Calculated properties

* BaSbAs₂ (C2/m): r²SCAN+rVV10 E_form -0.8 eV atom⁻¹
* La₂Pd₂Ag (P4/mbm): DFT (r2SCAN) plasma frequency 3.5 eV, ⟨v_F²⟩^(1/2) 0.38 ×10⁶ m/s, logarithmic moment ωln of the Eliashberg function 7.7 meV, Allen–Dynes root-mean-square phonon frequency ω2 9.3 meV, electron-phonon coupling constant λ times mean square phonon energy 52 meV², phonon energy at which the cumulative electron-phonon coupling λ(ω) reaches half its total 7.9 meV
* HfO2 (Pca21), La on Hf's site next to Si on Hf's site: DFT (r2SCAN) (remark: some electrons of La_Hf–Si_Hf(-3) may be the host's own) metastable (2-/3-) level relative to the valence band maximum 4.46 eV
* Ba2ZnZrS5 (Cmc21): r²SCAN with spin–orbit coupling (remark: The undoped crystal's own electrons and holes change the coefficient by 10 μV/K or more up to 10¹⁸ per cm³ at 900 K, and the second set's often at heavier doping and lower temperature too. Those values hang on the gap, and on giving electrons and holes the same relaxation time. r2SCAN usually makes a gap too narrow. HSE06 gives these bands a gap of 1.78 eV) intrinsic charge-carrier density (ni, 600 K) 8.9e+14 cm⁻³, intrinsic charge-carrier density (ni, 900 K) 9.9e+16 cm⁻³
* KW₃Te₃ (Pnma): r²SCAN+rVV10 density 8.25 g/cm³, formation energy with respect to competing phases 29 meV per atom, E_coh 5.15 eV atom⁻¹, D(EF) 0.13 per eV per atom
* La4BiAsSe2 (P2/m): r²SCAN+rVV10 average partial charge on lanthanum by Bader partitioning 1.58 e, average partial charge on bismuth by Bader partitioning -1.59 e, average partial charge on arsenic by Bader partitioning -1.80 e, average partial charge on selenium by Bader partitioning -1.47 e
* Al₂Am₆SiS₁₄ (P3): DFT (r2SCAN) mean atoms-in-molecules (AIM) basin volume for Al 4.8 Å^3, mean atoms-in-molecules (AIM) basin volume for Am 20.0 Å^3, mean atoms-in-molecules (AIM) basin volume for Si 5.4 Å^3, mean atoms-in-molecules (AIM) basin volume for S 26.6 Å^3
* Nb3Pd4Si4 (Immm), on the lattice of Zr3Pd4Si4: hybrid DFT (HSE06) calculated VBM–CBM gap 0.0 eV